First-principles data

Crystal & Symmetry & System & Method & Volume [Å³/atom] \\
\hline
Cs2GeF2Br2Cl2 & Fmmm, orthorhombic & - & DFT-PBEsol & 29.2 \\
GaGeSb & Imm2, orthorhombic & - & r2SCAN+rVV10 & 26.5 \\
ordered In0.25Ga0.75Ni & R-3m, rhombohedral & - & DFT-r2SCAN & 12.9 \\
CoNiB2 & Amm2 & at 8 GPa & PET-OMat-S (machine-learned potential) & 7.7 \\